Crystal & Symmetry & Theory & Result \\
\hline
ordered W0.5Mo0.5Ru2Cu & Amm2 & PBEsol & volume of the conventional unit cell 213.5 Å³; number of atoms in the cell 16; volume per atom 13.34 Å³ \\
Ag2GaInSeTe3 & P1 & LDA & volume of the conventional unit cell 235.2 Å³; number of formula units Z 1 \\
Li3Si & R-3m & PBE & volume of the conventional unit cell (hexagonal axes, Z = 6) 347.5 Å³; volume per atom 14.48 Å³ \\
rhombohedral Bi & R-3m & r2SCAN & volume of the conventional unit cell (hexagonal axes) 220.2 Å³; number of atoms in the cell 6; volume per atom 36.71 Å³ \\
CuAu-type NiPt & - & EAM (force field) & volume of the conventional unit cell 25.22 Å³; number of formula units Z 1 \\
C2CrMo & P-6m2 & PBEsol & volume of the conventional unit cell (4 atoms) 36.68 Å³ \\
Ag2MgSiSe3S & Cm & r2SCAN & volume of the conventional unit cell (16 atoms) 387.0 Å³ \\
AlGaN6Sc4 & C2 & PET-OMAD-S (machine-learned potential) & volume of the conventional unit cell 250.0 Å³; number of atoms in the cell 24 \\
GaLiO4Zn2 & Pc & r2SCANh & volume of the conventional unit cell (Z = 2) 178.6 Å³; volume per atom 11.16 Å³ \\
Ba2BiTaO6 & P4/mmm & SevenNet-l3i5 (machine-learned potential) & volume of the conventional unit cell (Z = 1) 163.4 Å³; volume per atom 16.34 Å³ \\
Mg2Ag & Fd-3m & r2SCAN & volume of the conventional unit cell 1901 Å³; number of atoms in the cell 96; volume per atom 19.80 Å³ \\
PPd3Sb & P21/c & r2SCAN & volume of the conventional unit cell (Z = 4) 344.0 Å³ \\